{"formula": "cubic AgMgCr4Se8", "sg": "F-43m", "xc": "r2SCAN meta-GGA", "dNN(Cr–Se) [Å]": 2.53, "dNN(Mg–Se) [Å]": 2.55, "dNN(Ag–Se) [Å]": 2.57}
{"formula": "orthorhombic Ag13Zn3", "sg": "Amm2", "xc": "r2SCAN meta-GGA", "dNN(Ag–Zn) [Å]": 2.79, "Ag–Ag nearest-neighbor distance [Å]": 2.81}
{"formula": "tetragonal Pu2RuPt3Si4", "sg": "P-4m2", "xc": "r2SCAN meta-GGA", "dNN(Pt–Si) [Å]": 2.42, "dNN(Ru–Si) [Å]": 2.45, "dNN(Pu–Pt) [Å]": 3.18}
{"formula": "Sc2CoCu", "sg": "P4/mmm", "xc": "r2SCAN meta-GGA", "dNN(Sc–Co) [Å]": 2.77, "dNN(Sc–Cu) [Å]": 2.77}
{"formula": "orthorhombic MoCoNi14", "sg": "Amm2", "xc": "r2SCAN meta-GGA", "dNN(Co–Ni) [Å]": 2.46, "Ni–Ni nearest-neighbor distance [Å]": 2.46, "dNN(Mo–Ni) [Å]": 2.48}
{"formula": "cubic YPdAgAu", "sg": "F-43m", "xc": "r2SCAN meta-GGA", "dNN(Pd–Ag) [Å]": 2.93, "dNN(Y–Au) [Å]": 2.93, "dNN(Y–Pd) [Å]": 2.93}
{"formula": "trigonal AcScIrO6", "sg": "P312", "xc": "r2SCAN meta-GGA", "dNN(Ir–O) [Å]": 1.93, "dNN(Sc–O) [Å]": 2.09, "dNN(Ac–O) [Å]": 2.52}
{"formula": "hexagonal Ti6VTe2", "sg": "P-62m", "xc": "r2SCAN meta-GGA", "dNN(Ti–V) [Å]": 2.51, "dNN(Ti–Te) [Å]": 2.80}
{"formula": "orthorhombic RaUSi2O8", "sg": "Cmcm", "xc": "r2SCAN meta-GGA", "dNN(Si–O) [Å]": 1.60, "dNN(U–O) [Å]": 1.81, "dNN(Ra–O) [Å]": 2.97}
{"formula": "orthorhombic SrAgIn", "sg": "Imm2", "xc": "r2SCAN meta-GGA", "dNN(Ag–In) [Å]": 2.87, "dNN(Sr–Ag) [Å]": 3.38, "dNN(Sr–In) [Å]": 3.41}
{"formula": "SrWO4", "sg": "P4/nbm", "xc": "r2SCAN meta-GGA", "dNN(W–O) [Å]": 1.79, "dNN(Sr–O) [Å]": 2.60}
{"formula": "orthorhombic V3Ru3Ir2", "sg": "Pmmm", "xc": "r2SCAN meta-GGA", "dNN(V–Ru) [Å]": 2.59, "Ru–Ru nearest-neighbor distance [Å]": 2.64, "dNN(V–Ir) [Å]": 2.64}
{"formula": "tetragonal CoRh2", "sg": "P4/nmm", "xc": "r2SCAN meta-GGA", "Co–Co nearest-neighbor distance [Å]": 2.40, "dNN(Co–Rh) [Å]": 2.58, "Rh–Rh nearest-neighbor distance [Å]": 2.67}
{"formula": "tetragonal K3CmF8", "sg": "I4/mmm", "xc": "r2SCAN meta-GGA", "shortest Cm–F bond length [Å]": 2.20, "dNN(K–F) [Å]": 2.68}
{"formula": "Tl3Ba2US6", "sg": "C2/m", "xc": "r2SCAN+rVV10", "dNN(U–S) [Å]": 2.62, "dNN(Tl–S) [Å]": 3.06, "dNN(Ba–S) [Å]": 3.11}
{"formula": "monoclinic AgICl2", "sg": "C2/m", "xc": "r2SCAN+rVV10", "dNN(I–Cl) [Å]": 2.59, "dNN(Ag–Cl) [Å]": 2.73}